Computed values

* Ag2HgSiTeSe3 in Cm: HSE06 + spin-orbit coupling ratio of electrical conductivity to relaxation time at 600 K without doping 0.0023 ×10¹⁸ per Ω m s, ratio of electrical conductivity to relaxation time at 900 K without doping 0.056 ×10¹⁸ per Ω m s
* In2SiTe6 in C2/c: HSE06 + spin-orbit coupling conductivity-to-relaxation-time ratio (undoped, most conductive direction, 600 K) 0.00019 ×10¹⁸ per Ω m s, conductivity-to-relaxation-time ratio (undoped, most conductive direction, 900 K) 0.015 ×10¹⁸ per Ω m s, undoped σ/τ along the second-best conducting axis at 600 K 5.5e-05 ×10¹⁸ per Ω m s, undoped σ/τ along the second-best conducting axis at 900 K 0.0043 ×10¹⁸ per Ω m s, lowest principal conductivity over scattering time at 600 K without doping 5e-05 ×10¹⁸ per Ω m s, lowest principal conductivity over scattering time at 900 K without doping 0.0039 ×10¹⁸ per Ω m s